r2SCAN gives ScMg2Si2 in P63/mmc a cell volume V of 245.1 Å³, a number of formula units Z of 2 and a volume per atom of 24.51 Å³.
PET-OMat-S (machine-learned potential) predicts that Y4BiS3 in I4/mmm has a cell volume V of 384.4 Å³, a number of atoms in the cell of 16 and a volume per atom of 24.02 Å³.
PET-OMat-S (machine-learned potential) predicts that Ti2CSi in P63/mmc has a cell volume V (8 atoms) of 103.8 Å³.
rMS-RPBEl gives TlCsSe in P4/nmm a cell volume V of 250.6 Å³ and a number of atoms in the cell of 6.
PBE0 predicts that L12 Pt3Sc has a cell volume V (4 atoms) of 62.60 Å³.
r2SCAN predicts that HfMgF6 in R-3 has a cell volume V (hexagonal axes, Z = 3) of 360.7 Å³.
PET-OMat-S (machine-learned potential) predicts that Mn5Mo3 in P4/mmm has a cell volume V (Z = 1) of 104.4 Å³.
PET-OMAD-S (machine-learned potential) predicts that Sn2GeSi in R3m has a cell volume V (hexagonal axes) of 331.3 Å³ and a number of formula units Z of 3.
r2SCAN+U gives V2CuBaO7 in Pnma a cell volume V (Z = 4) of 622.6 Å³ and a volume per atom of 14.15 Å³.
HSE06 gives TaCuNa2S4 in I-42m a cell volume V (16 atoms) of 390.5 Å³.
SevenNet-l3i5 (machine-learned potential) predicts that TiV3Co2Pd2Si4 in Pm has a cell volume V of 159.1 Å³ and a number of atoms in the cell of 12.
SevenNet-l3i5 (machine-learned potential) predicts that Ca2In3MnS8 in R-3m has a cell volume V (hexagonal axes, 42 atoms) of 1018 Å³.
r2SCAN predicts that PdTiGe in P63mc has a cell volume V of 95.52 Å³ and a number of atoms in the cell of 6.
LDA gives Sn2STe3 in Cm (remark: doubtful: it relaxed to a cell whose proportions differ from the given one's by over 8%) a cell volume V of 361.8 Å³, a number of atoms in the cell of 12 and a volume per atom of 30.15 Å³.
r2SCAN predicts that Zr10Cu4Y5N20 in C2/m has a cell volume V of 1083 Å³, a number of formula units Z of 2 and a volume per atom of 13.89 Å³.
WC predicts that Hf2SrBa2O7 in I4/mmm has a cell volume V (Z = 2) of 368.1 Å³.
HSE06 gives VRuIrGa in F-43m a cell volume V of 215.6 Å³ and a number of atoms in the cell of 16.
PBE+D3(BJ) predicts that GaN has a cell volume V (4 atoms) of 46.13 Å³.
r2SCAN predicts that SrZrAs2O8 in P-3m1 has a cell volume V of 182.6 Å³ and a number of formula units Z of 1.
MACE-MPA-0 (machine-learned potential) predicts that ZrHfGe2O8 in I-4m2 has a cell volume V of 288.9 Å³ and a number of formula units Z of 2.
r2SCAN gives Al2ScInO6 in Cm a cell volume V (Z = 2) of 216.6 Å³.
r2SCAN gives AlCu3 in I4/mmm a cell volume V of 96.41 Å³, a number of atoms in the cell of 8 and a volume per atom of 12.05 Å³.
MACE-MPA-0 (machine-learned potential) gives Ag3AsO4 in P-43n a cell volume V of 244.8 Å³ and a number of atoms in the cell of 16.
r2SCAN gives La2Au3Al in Pmm2 a cell volume V of 145.0 Å³, a number of atoms in the cell of 6 and a volume per atom of 24.17 Å³.